First-principles data

Formula & Symmetry & Functional & Result \\
\hline
Zr$_{4}$ZnInC$_{2}$ & #187 & r2SCAN meta-GGA & energy above hull (E$_{hull}$) 67 meV per atom; cohesive energy (E$_{coh}$) 5.93 eV per atom; Fermi-level density of states 0.65 per eV per atom; Sommerfeld constant without mass enhancement 12.24 mJ/(mol K²); crystallographic density D$_{x}$ 6.66 g cm⁻³ \\
Ga$_{2}$Al$_{2}$Sn & #127 & r2SCAN meta-GGA & energy above hull (E$_{hull}$) 157 meV per atom; cohesive energy (E$_{coh}$) 3.07 eV per atom; Fermi-level density of states 0.39 per eV per atom; Sommerfeld constant without mass enhancement 4.65 mJ/(mol K²); crystallographic density D$_{x}$ 5.43 g cm⁻³; E$_{form}$ (SOC) 0.158 eV per atom \\
YIr$_{3}$Si$_{2}$ & #191 & r2SCAN meta-GGA & energy above hull (E$_{hull}$) 68 meV per atom; cohesive energy (E$_{coh}$) 6.81 eV per atom; Fermi-level density of states 0.30 per eV per atom; Sommerfeld constant without mass enhancement 4.20 mJ/(mol K²); crystallographic density D$_{x}$ 12.39 g cm⁻³; E$_{form}$ (SOC) -0.982 eV per atom \\
ScZr8 & P6/mmm & r2SCAN meta-GGA & energy above hull (E$_{hull}$) 0.0 meV per atom; cohesive energy (E$_{coh}$) 5.53 eV per atom; Fermi-level density of states 0.51 per eV per atom; Sommerfeld constant without mass enhancement 10.89 mJ/(mol K²); crystallographic density D$_{x}$ 6.19 g cm⁻³ \\
Hf$_{2}$Pd$_{2}$Ga$_{3}$ & #12 & r2SCAN meta-GGA & energy above hull (E$_{hull}$) 77 meV per atom; cohesive energy (E$_{coh}$) 4.82 eV per atom; Fermi-level density of states 0.33 per eV per atom; Sommerfeld constant without mass enhancement 5.39 mJ/(mol K²); crystallographic density D$_{x}$ 11.09 g cm⁻³; E$_{form}$ (SOC) -0.607 eV per atom \\
CaNi$_{2}$Zn$_{5}$ & #71 & r2SCAN meta-GGA & energy above hull (E$_{hull}$) 104 meV per atom; cohesive energy (E$_{coh}$) 2.53 eV per atom; Fermi-level density of states 0.45 per eV per atom; Sommerfeld constant without mass enhancement 8.40 mJ/(mol K²); crystallographic density D$_{x}$ 6.28 g cm⁻³ \\
Sc$_{2}$MgRh & #123 & r2SCAN meta-GGA & energy above hull (E$_{hull}$) 10 meV per atom; cohesive energy (E$_{coh}$) 4.35 eV per atom; Fermi-level density of states 0.68 per eV per atom; Sommerfeld constant without mass enhancement 6.36 mJ/(mol K²); crystallographic density D$_{x}$ 4.51 g cm⁻³ \\
Mg2B & P-3m1 & r2SCAN meta-GGA & energy above hull (E$_{hull}$) 22 meV per atom; cohesive energy (E$_{coh}$) 3.27 eV per atom; Fermi-level density of states 0.26 per eV per atom; Sommerfeld constant without mass enhancement 1.86 mJ/(mol K²); crystallographic density D$_{x}$ 2.08 g cm⁻³ \\
Sc$_{4}$Ni$_{2}$RhIn & #166 & r2SCAN meta-GGA & energy above hull (E$_{hull}$) 75 meV per atom; cohesive energy (E$_{coh}$) 4.74 eV per atom; Fermi-level density of states 0.31 per eV per atom; Sommerfeld constant without mass enhancement 5.84 mJ/(mol K²); crystallographic density D$_{x}$ 6.07 g cm⁻³ \\
double perovskite Sr$_{2}$YIrO$_{6}$ & #14 & r2SCAN meta-GGA & energy above hull (E$_{hull}$) 0.0 meV per atom; cohesive energy (E$_{coh}$) 5.79 eV per atom; Fermi-level density of states 0.32 per eV per atom; Sommerfeld constant without mass enhancement 7.5 mJ/(mol K²); crystallographic density D$_{x}$ 6.68 g cm⁻³; E$_{form}$ (SOC) -2.621 eV per atom \\
LaCuPF & P4/nmm & r2SCAN meta-GGA & energy above hull (E$_{hull}$) 0.0 meV per atom; cohesive energy (E$_{coh}$) 5.24 eV per atom; Fermi-level density of states 0.04 per eV per atom; Sommerfeld constant without mass enhancement 0.40 mJ/(mol K²); crystallographic density D$_{x}$ 6.36 g cm⁻³ \\
Ca$_{2}$Fe$_{2}$Si$_{2}$C & #12 & r2SCAN meta-GGA & energy above hull (E$_{hull}$) 65 meV per atom; cohesive energy (E$_{coh}$) 4.67 eV per atom; Fermi-level density of states 0.55 per eV per atom; Sommerfeld constant without mass enhancement 9.03 mJ/(mol K²); crystallographic density D$_{x}$ 3.85 g cm⁻³ \\
VIr$_{2}$Pd & #38 & r2SCAN meta-GGA & energy above hull (E$_{hull}$) 82 meV per atom; cohesive energy (E$_{coh}$) 6.14 eV per atom; Fermi-level density of states 0.67 per eV per atom; Sommerfeld constant without mass enhancement 6.32 mJ/(mol K²); crystallographic density D$_{x}$ 16.15 g cm⁻³; E$_{form}$ (SOC) -0.381 eV per atom \\
Sr$_{3}$Sn$_{2}$ & #127 & r2SCAN meta-GGA & energy above hull (E$_{hull}$) 73 meV per atom; cohesive energy (E$_{coh}$) 3.08 eV per atom; Fermi-level density of states 0.59 per eV per atom; Sommerfeld constant without mass enhancement 6.95 mJ/(mol K²); crystallographic density D$_{x}$ 4.45 g cm⁻³; E$_{form}$ (SOC) -0.700 eV per atom \\
YPd2Sb2 & P4/nmm & r2SCAN meta-GGA & energy above hull (E$_{hull}$) 153 meV per atom; cohesive energy (E$_{coh}$) 4.25 eV per atom; Fermi-level density of states 0.56 per eV per atom; Sommerfeld constant without mass enhancement 6.60 mJ/(mol K²); crystallographic density D$_{x}$ 8.21 g cm⁻³; E$_{form}$ (SOC) -0.760 eV per atom \\
Sr$_{2}$MnPtO$_{6}$ & #87 & r²SCAN+U & energy above hull (E$_{hull}$) 68 meV per atom; Fermi-level density of states 0.29 per eV per atom; Sommerfeld constant without mass enhancement 6.8 mJ/(mol K²); crystallographic density D$_{x}$ 7.31 g cm⁻³; E$_{form}$ (SOC) -2.128 eV per atom \\
VMnCo4Si2 & R-3m & r2SCAN meta-GGA & energy above hull (E$_{hull}$) 8 meV per atom; cohesive energy (E$_{coh}$) 5.01 eV per atom; Fermi-level density of states 0.43 per eV per atom; Sommerfeld constant without mass enhancement 8.08 mJ/(mol K²); crystallographic density D$_{x}$ 7.46 g cm⁻³ \\
Ba$_{6}$RhAu & #12 & r²SCAN+rVV10 & energy above hull (E$_{hull}$) 4 meV per atom; cohesive energy (E$_{coh}$) 3.18 eV per atom; Fermi-level density of states 0.71 per eV per atom; Sommerfeld constant without mass enhancement 13.36 mJ/(mol K²); crystallographic density D$_{x}$ 4.71 g cm⁻³; E$_{form}$ (SOC) -0.302 eV per atom \\
Ag$_{2}$CuAlTe$_{4}$ & #82 & r²SCAN+rVV10 & energy above hull (E$_{hull}$) 63 meV per atom; cohesive energy (E$_{coh}$) 3.20 eV per atom; Fermi-level density of states 0.77 per eV per atom; Sommerfeld constant without mass enhancement 14.48 mJ/(mol K²); crystallographic density D$_{x}$ 5.89 g cm⁻³; E$_{form}$ (SOC) -0.171 eV per atom \\
ScCoAs$_{2}$ & #129 & r2SCAN meta-GGA & energy above hull (E$_{hull}$) 134 meV per atom; cohesive energy (E$_{coh}$) 4.39 eV per atom; Fermi-level density of states 0.56 per eV per atom; Sommerfeld constant without mass enhancement 5.24 mJ/(mol K²); crystallographic density D$_{x}$ 6.46 g cm⁻³ \\
Ca$_{2}$CuZn$_{7}$ & #115 & r2SCAN meta-GGA & energy above hull (E$_{hull}$) 49 meV per atom; cohesive energy (E$_{coh}$) 2.05 eV per atom; Fermi-level density of states 0.48 per eV per atom; Sommerfeld constant without mass enhancement 11.3 mJ/(mol K²); crystallographic density D$_{x}$ 5.50 g cm⁻³ \\
Hf$_{3}$TaAl$_{2}$C$_{2}$ & #156 & r2SCAN meta-GGA & energy above hull (E$_{hull}$) 38 meV per atom; cohesive energy (E$_{coh}$) 6.91 eV per atom; Fermi-level density of states 0.31 per eV per atom; Sommerfeld constant without mass enhancement 5.84 mJ/(mol K²); crystallographic density D$_{x}$ 10.39 g cm⁻³; E$_{form}$ (SOC) -0.729 eV per atom \\
Zr2CuZn2 & C2/m & r2SCAN meta-GGA & energy above hull (E$_{hull}$) 83 meV per atom; cohesive energy (E$_{coh}$) 3.86 eV per atom; Fermi-level density of states 0.73 per eV per atom; Sommerfeld constant without mass enhancement 8.65 mJ/(mol K²); crystallographic density D$_{x}$ 7.22 g cm⁻³ \\
Y$_{5}$Mg$_{4}$In & #123 & r2SCAN meta-GGA & energy above hull (E$_{hull}$) 12 meV per atom; cohesive energy (E$_{coh}$) 3.21 eV per atom; Fermi-level density of states 0.86 per eV per atom; Sommerfeld constant without mass enhancement 20.3 mJ/(mol K²); crystallographic density D$_{x}$ 3.98 g cm⁻³ \\